{"compound": "Tl3KRb2Cl6", "space_group": "C2/m", "method": "r2SCAN+rVV10", "magnitude of e²qQ/h at the K site [MHz]": 0.733, "highest pure quadrupole resonance frequency of potassium [MHz]": 0.384}
{"compound": "TiHf2Sc3N6", "space_group": "C2/m", "method": "r2SCAN meta-GGA", "magnitude of e²qQ/h at the Ti site [MHz]": 3.83, "highest pure quadrupole resonance frequency of titanium [MHz]": 0.772}
{"compound": "C19H13BrO3S", "space_group": "P-1", "method": "r2SCAN+rVV10", "magnitude of e²qQ/h at the Br site [MHz]": 535, "highest pure quadrupole resonance frequency of bromine [MHz]": 268}
{"compound": "Ga2Ge2O7", "space_group": "C2/m", "method": "r2SCAN meta-GGA", "magnitude of e²qQ/h at the Ge site [MHz]": 17.4, "highest pure quadrupole resonance frequency of germanium [MHz]": 2.85}
{"compound": "Pt2NbTa", "space_group": "Cmmm", "method": "r2SCAN meta-GGA", "magnitude of e²qQ/h at the Nb site [MHz]": 8.93, "highest pure quadrupole resonance frequency of niobium [MHz]": 1.48}
{"compound": "AgKCsBr3", "space_group": "P2_1/m", "method": "r2SCAN+rVV10", "magnitude of e²qQ/h at the K site [MHz]": 0.493, "highest pure quadrupole resonance frequency of potassium [MHz]": 0.250, "EFG tensor eigenvalue V_zz for Ag [×10²¹ V/m²]": -2.33, "EFG asymmetry parameter η at the Ag site": 0.05}
{"compound": "Zn2HgK2Se4", "space_group": "C2/m", "method": "r2SCAN+rVV10", "magnitude of e²qQ/h at the Zn site [MHz]": 8.43, "highest pure quadrupole resonance frequency of zinc [MHz]": 2.28}
{"compound": "CoHfAs2", "space_group": "P4/nmm", "method": "r2SCAN meta-GGA", "magnitude of e²qQ/h at the Co site [MHz]": 5.70, "highest pure quadrupole resonance frequency of cobalt [MHz]": 1.22}
{"compound": "Hf4NiSi", "space_group": "I422", "method": "r2SCAN meta-GGA", "magnitude of e²qQ/h at the Ni site [MHz]": 14.3, "highest pure quadrupole resonance frequency of nickel [MHz]": 7.13, "EFG tensor eigenvalue V_zz for Si [×10²¹ V/m²]": 3.42, "EFG asymmetry parameter η at the Si site": 0.00}
{"compound": "Zn2Cr2O7", "space_group": "C2/c", "method": "r2SCAN+U", "magnitude of e²qQ/h at the Cr site [MHz]": 11.3, "highest pure quadrupole resonance frequency of chromium [MHz]": 6.52}
{"compound": "W3CuY4Ba8O24", "space_group": "I4/mmm", "method": "r2SCAN+U", "magnitude of e²qQ/h at the Cu site [MHz]": 116, "highest pure quadrupole resonance frequency of copper [MHz]": 58.0}
{"compound": "GaKRb2As2", "space_group": "Ibam", "method": "r2SCAN+rVV10", "magnitude of e²qQ/h at the K site [MHz]": 5.22, "highest pure quadrupole resonance frequency of potassium [MHz]": 2.74, "EFG tensor eigenvalue V_zz for Ga [×10²¹ V/m²]": 0.67, "EFG asymmetry parameter η at the Ga site": 0.85, "magnitude of e²qQ/h at the Ga site [MHz]": 2.75, "highest pure quadrupole resonance frequency of gallium [MHz]": 1.53}
{"compound": "AlPd4Mn3", "space_group": "I4/mmm", "method": "r2SCAN meta-GGA", "magnitude of e²qQ/h at the Al site [MHz]": 1.24, "highest pure quadrupole resonance frequency of aluminum [MHz]": 0.372}
{"compound": "SbSAt", "space_group": "Pnma", "method": "r2SCAN+rVV10", "magnitude of e²qQ/h at the S site [MHz]": 11.8, "highest pure quadrupole resonance frequency of sulfur [MHz]": 6.74, "EFG tensor eigenvalue V_zz for At [×10²¹ V/m²]": -74.8, "EFG asymmetry parameter η at the At site": 0.55}
{"compound": "Sc4ON", "space_group": "Imma", "method": "r2SCAN meta-GGA", "magnitude of e²qQ/h at the N site [MHz]": 0.181, "highest pure quadrupole resonance frequency of nitrogen [MHz]": 0.141}
{"compound": "Ga3CoSc8", "space_group": "P6_3mc", "method": "r2SCAN meta-GGA", "magnitude of e²qQ/h at the Ga site [MHz]": 15.4, "highest pure quadrupole resonance frequency of gallium [MHz]": 7.98}
{"compound": "InK2Rb3I6", "space_group": "C2/m", "method": "r2SCAN+rVV10", "magnitude of e²qQ/h at the In site [MHz]": 7.90, "highest pure quadrupole resonance frequency of indium [MHz]": 1.32}
{"compound": "Ba4ONF2", "space_group": "P2/m", "method": "r2SCAN meta-GGA", "magnitude of e²qQ/h at the N site [MHz]": 0.223, "highest pure quadrupole resonance frequency of nitrogen [MHz]": 0.174}
{"compound": "Co3FeY2", "space_group": "P6_3/mmc", "method": "r2SCAN meta-GGA", "magnitude of e²qQ/h at the Co site [MHz]": 7.76, "highest pure quadrupole resonance frequency of cobalt [MHz]": 1.50}
{"compound": "KHBr", "space_group": "C2/m", "method": "r2SCAN+rVV10", "magnitude of e²qQ/h at the H site [MHz]": 0.212, "highest pure quadrupole resonance frequency of hydrogen [MHz]": 0.161, "EFG tensor eigenvalue V_zz for Br [×10²¹ V/m²]": -0.63, "EFG asymmetry parameter η at the Br site": 0.05, "magnitude of e²qQ/h at the Br site [MHz]": 4.67, "highest pure quadrupole resonance frequency of bromine [MHz]": 2.33}
{"compound": "BiFr4Br", "space_group": "C2/c", "method": "r2SCAN+rVV10", "magnitude of e²qQ/h at the Br site [MHz]": 47.1, "highest pure quadrupole resonance frequency of bromine [MHz]": 23.6}
{"compound": "VCrS3", "space_group": "R-3", "method": "r2SCAN meta-GGA", "magnitude of e²qQ/h at the V site [MHz]": 4.92, "highest pure quadrupole resonance frequency of vanadium [MHz]": 0.943, "EFG tensor eigenvalue V_zz for S [×10²¹ V/m²]": -5.38, "EFG asymmetry parameter η at the S site": 0.07, "magnitude of e²qQ/h at the S site [MHz]": 9.03, "highest pure quadrupole resonance frequency of sulfur [MHz]": 4.52}
{"compound": "Al2Ag2MgCa", "space_group": "P-3m1", "method": "r2SCAN meta-GGA", "magnitude of e²qQ/h at the Mg site [MHz]": 2.26, "highest pure quadrupole resonance frequency of magnesium [MHz]": 0.677, "EFG tensor eigenvalue V_zz for Ag [×10²¹ V/m²]": 4.96, "EFG asymmetry parameter η at the Ag site": 0.00, "EFG tensor eigenvalue V_zz for Al [×10²¹ V/m²]": 2.30, "EFG asymmetry parameter η at the Al site": 0.00}
{"compound": "MgBa2Te3O12", "space_group": "R-3m", "method": "r2SCAN meta-GGA", "magnitude of e²qQ/h at the Mg site [MHz]": 2.66, "highest pure quadrupole resonance frequency of magnesium [MHz]": 0.797, "EFG tensor eigenvalue V_zz for Te [×10²¹ V/m²]": -29.1, "EFG asymmetry parameter η at the Te site": 0.09}
{"compound": "Ru2Ca2CAs2", "space_group": "C2/m", "method": "r2SCAN meta-GGA", "magnitude of e²qQ/h at the Ru site [MHz]": 33.9, "highest pure quadrupole resonance frequency of ruthenium [MHz]": 9.31, "EFG tensor eigenvalue V_zz for C [×10²¹ V/m²]": -3.46, "EFG asymmetry parameter η at the C site": 0.36, "EFG tensor eigenvalue V_zz for As [×10²¹ V/m²]": 7.05, "EFG asymmetry parameter η at the As site": 0.66}
{"compound": "ZnTi6Sb", "space_group": "P-6m2", "method": "r2SCAN meta-GGA", "magnitude of e²qQ/h at the Sb site [MHz]": 1.15, "highest pure quadrupole resonance frequency of antimony [MHz]": 0.334}
{"compound": "Ga3Ni4Ba2Ge", "space_group": "P-4m2", "method": "r2SCAN meta-GGA", "magnitude of e²qQ/h at the Ge site [MHz]": 31.3, "highest pure quadrupole resonance frequency of germanium [MHz]": 5.22}
{"compound": "Ir2CaBaN2", "space_group": "P-4m2", "method": "r2SCAN meta-GGA", "magnitude of e²qQ/h at the Ca site [MHz]": 0.338, "highest pure quadrupole resonance frequency of calcium [MHz]": 0.072, "EFG tensor eigenvalue V_zz for N [×10²¹ V/m²]": -4.70, "EFG asymmetry parameter η at the N site": 0.01, "magnitude of e²qQ/h at the N site [MHz]": 2.32, "highest pure quadrupole resonance frequency of nitrogen [MHz]": 1.74}
{"compound": "KSrAs", "space_group": "Pnma", "method": "r2SCAN+rVV10", "magnitude of e²qQ/h at the Sr site [MHz]": 23.4, "highest pure quadrupole resonance frequency of strontium [MHz]": 3.84, "EFG tensor eigenvalue V_zz for As [×10²¹ V/m²]": 1.85, "EFG asymmetry parameter η at the As site": 0.30, "magnitude of e²qQ/h at the As site [MHz]": 13.9, "highest pure quadrupole resonance frequency of arsenic [MHz]": 7.08}
{"compound": "ZrAg3KS4", "space_group": "P-43m", "method": "r2SCAN+rVV10", "magnitude of e²qQ/h at the S site [MHz]": 9.99, "highest pure quadrupole resonance frequency of sulfur [MHz]": 5.00}
{"compound": "C10H8IN3NiO", "space_group": "C2/m", "method": "r2SCAN+rVV10", "magnitude of e²qQ/h at the O site [MHz]": 5.09, "highest pure quadrupole resonance frequency of oxygen [MHz]": 1.49, "EFG tensor eigenvalue V_zz for I [×10²¹ V/m²]": 41.7, "EFG asymmetry parameter η at the I site": 0.05, "magnitude of e²qQ/h at the I site [MHz]": 693, "highest pure quadrupole resonance frequency of iodine [MHz]": 208}
{"compound": "C8H7KO2S", "space_group": "P21/c", "method": "r2SCAN+rVV10", "magnitude of e²qQ/h at the S site [MHz]": 28.6, "highest pure quadrupole resonance frequency of sulfur [MHz]": 16.2}